Simulation summary

- Eu2MgVO6 in No. 12: r²SCAN mean Bader basin volume V_Bader of Eu 15.4 Å3, mean Bader basin volume V_Bader of Mg 4.3 Å3, mean Bader basin volume V_Bader of V 6.0 Å3, mean Bader basin volume V_Bader of O 12.1 Å3
- Zn2VO3(PO4) in No. 8: r²SCAN mean Bader basin volume V_Bader of Zn 9.4 Å3, mean Bader basin volume V_Bader of V 7.0 Å3, mean Bader basin volume V_Bader of P 2.7 Å3, mean Bader basin volume V_Bader of O 13.7 Å3
- Rh2SbO6 in P42/mnm: r²SCAN mean Bader basin volume V_Bader of Rh 11.2 Å3, mean Bader basin volume V_Bader of Sb 9.2 Å3, mean Bader basin volume V_Bader of O 11.1 Å3
- Ca2Au2Bi in No. 127: r2SCAN+rVV10 mean Bader basin volume V_Bader of Ca 13.6 Å3, mean Bader basin volume V_Bader of Au 29.8 Å3, mean Bader basin volume V_Bader of Bi 36.0 Å3
- DyBi2O4I in P4/mmm: r²SCAN mean Bader basin volume V_Bader of Dy 13.1 Å3, mean Bader basin volume V_Bader of Bi 20.4 Å3, mean Bader basin volume V_Bader of O 13.4 Å3, mean Bader basin volume V_Bader of I 40.1 Å3
- Mg4VRh5 in No. 123: r²SCAN mean Bader basin volume V_Bader of Mg 5.1 Å3, mean Bader basin volume V_Bader of V 9.5 Å3, mean Bader basin volume V_Bader of Rh 23.0 Å3
- Sc2MgIr5B2 in No. 127: r²SCAN mean Bader basin volume V_Bader of Sc 9.5 Å3, mean Bader basin volume V_Bader of Mg 4.7 Å3, mean Bader basin volume V_Bader of Ir 19.8 Å3, mean Bader basin volume V_Bader of B 6.3 Å3
- Ba2AgIn3 in No. 8: r²SCAN mean Bader basin volume V_Bader of Ba 29.8 Å3, mean Bader basin volume V_Bader of Ag 30.3 Å3, mean Bader basin volume V_Bader of In 33.5 Å3
- SrRh2InGe in No. 129: r²SCAN mean Bader basin volume V_Bader of Sr 17.8 Å3, mean Bader basin volume V_Bader of Rh 22.4 Å3, mean Bader basin volume V_Bader of In 20.5 Å3, mean Bader basin volume V_Bader of Ge 17.4 Å3
- Ca2ZnP2 in No. 194: r²SCAN mean Bader basin volume V_Bader of Ca 14.0 Å3, mean Bader basin volume V_Bader of Zn 16.5 Å3, mean Bader basin volume V_Bader of P 33.2 Å3
- CoIrCuSi in No. 216: r²SCAN mean Bader basin volume V_Bader of Co 10.4 Å3, mean Bader basin volume V_Bader of Ir 18.2 Å3, mean Bader basin volume V_Bader of Cu 9.5 Å3, mean Bader basin volume V_Bader of Si 9.7 Å3
- Rb2FeGeF6 in No. 71: r2SCAN+U mean Bader basin volume V_Bader of Rb 24.0 Å3, mean Bader basin volume V_Bader of Fe 9.4 Å3, mean Bader basin volume V_Bader of Ge 13.4 Å3, mean Bader basin volume V_Bader of F 14.7 Å3
- Au4GaGe in P4/mmm: r²SCAN mean Bader basin volume V_Bader of Au 22.1 Å3, mean Bader basin volume V_Bader of Ga 11.7 Å3, mean Bader basin volume V_Bader of Ge 14.0 Å3
- C22H16F6O2S2 in No. 2: r2SCAN+rVV10 mean Bader basin volume V_Bader of C 9.5 Å3, mean Bader basin volume V_Bader of H 6.3 Å3, mean Bader basin volume V_Bader of O 13.1 Å3, mean Bader basin volume V_Bader of S 27.6 Å3, mean Bader basin volume V_Bader of F 15.3 Å3
- CsYIn2Cl6 in No. 146: r2SCAN+rVV10 mean Bader basin volume V_Bader of Cs 38.8 Å3, mean Bader basin volume V_Bader of Y 14.2 Å3, mean Bader basin volume V_Bader of In 34.0 Å3, mean Bader basin volume V_Bader of Cl 34.5 Å3
- CrPd3Cu in C2/c: r²SCAN mean Bader basin volume V_Bader of Cr 10.7 Å3, mean Bader basin volume V_Bader of Pd 16.2 Å3, mean Bader basin volume V_Bader of Cu 11.7 Å3
- Zr3Pt12Ga in P4/mmm: r²SCAN mean Bader basin volume V_Bader of Zr 11.4 Å3, mean Bader basin volume V_Bader of Pt 17.5 Å3, mean Bader basin volume V_Bader of Ga 10.8 Å3
- Cu6NbO8 in No. 22: r2SCAN+U mean Bader basin volume V_Bader of Cu 14.0 Å3, mean Bader basin volume V_Bader of Nb 9.0 Å3, mean Bader basin volume V_Bader of O 11.6 Å3
- Li2PaIrO6 in No. 148: r²SCAN mean Bader basin volume V_Bader of Li 3.0 Å3, mean Bader basin volume V_Bader of Pa 16.0 Å3, mean Bader basin volume V_Bader of Ir 11.2 Å3, mean Bader basin volume V_Bader of O 13.7 Å3
- Ti3CoNi2 in No. 164: r²SCAN mean Bader basin volume V_Bader of Ti 10.1 Å3, mean Bader basin volume V_Bader of Co 16.9 Å3, mean Bader basin volume V_Bader of Ni 16.6 Å3
- Au2InAlSe4 in No. 82: r2SCAN+rVV10 mean Bader basin volume V_Bader of Au 26.8 Å3, mean Bader basin volume V_Bader of In 20.9 Å3, mean Bader basin volume V_Bader of Al 6.6 Å3, mean Bader basin volume V_Bader of Se 30.8 Å3
- Ti2MnIr2ZnAl2 in No. 115: r²SCAN mean Bader basin volume V_Bader of Ti 9.1 Å3, mean Bader basin volume V_Bader of Mn 14.0 Å3, mean Bader basin volume V_Bader of Ir 26.4 Å3, mean Bader basin volume V_Bader of Zn 14.1 Å3, mean Bader basin volume V_Bader of Al 5.8 Å3
- MoRh2Ir in No. 38: r²SCAN mean Bader basin volume V_Bader of Mo 12.2 Å3, mean Bader basin volume V_Bader of Rh 14.2 Å3, mean Bader basin volume V_Bader of Ir 16.0 Å3
- C18H4F4N4S4 in No. 2: r2SCAN+rVV10 mean Bader basin volume V_Bader of C 8.8 Å3, mean Bader basin volume V_Bader of H 5.6 Å3, mean Bader basin volume V_Bader of N 15.6 Å3, mean Bader basin volume V_Bader of S 23.0 Å3, mean Bader basin volume V_Bader of F 15.5 Å3
- La5Ru3Ge2 in No. 199: r²SCAN mean Bader basin volume V_Bader of La 23.8 Å3, mean Bader basin volume V_Bader of Ru 25.5 Å3, mean Bader basin volume V_Bader of Ge 23.0 Å3
- Y5MgIn4 in No. 123: r²SCAN mean Bader basin volume V_Bader of Y 19.4 Å3, mean Bader basin volume V_Bader of Mg 26.5 Å3, mean Bader basin volume V_Bader of In 35.6 Å3
- BaFeCr2O8 in No. 12: r2SCAN+U mean Bader basin volume V_Bader of Ba 25.2 Å3, mean Bader basin volume V_Bader of Fe 8.7 Å3, mean Bader basin volume V_Bader of Cr 7.3 Å3, mean Bader basin volume V_Bader of O 16.3 Å3
- Sr2Pt3AgGa4 in P-4m2: r²SCAN mean Bader basin volume V_Bader of Sr 18.1 Å3, mean Bader basin volume V_Bader of Pt 27.2 Å3, mean Bader basin volume V_Bader of Ag 21.0 Å3, mean Bader basin volume V_Bader of Ga 15.8 Å3
- Zn3PI3 in No. 6: r2SCAN+rVV10 mean Bader basin volume V_Bader of Zn 15.9 Å3, mean Bader basin volume V_Bader of P 27.9 Å3, mean Bader basin volume V_Bader of I 43.0 Å3
- Sc8SiAs3Te4 in No. 166: r²SCAN mean Bader basin volume V_Bader of Sc 11.8 Å3, mean Bader basin volume V_Bader of Si 31.5 Å3, mean Bader basin volume V_Bader of As 31.3 Å3, mean Bader basin volume V_Bader of Te 36.9 Å3
- Tl2TiBr5Cl in No. 107: r2SCAN+rVV10 mean Bader basin volume V_Bader of Tl 30.7 Å3, mean Bader basin volume V_Bader of Ti 8.8 Å3, mean Bader basin volume V_Bader of Br 32.4 Å3, mean Bader basin volume V_Bader of Cl 28.7 Å3
- CsK2SbI6 in R3: r2SCAN+rVV10 mean Bader basin volume V_Bader of Cs 41.1 Å3, mean Bader basin volume V_Bader of K 23.1 Å3, mean Bader basin volume V_Bader of Sb 23.5 Å3, mean Bader basin volume V_Bader of I 57.3 Å3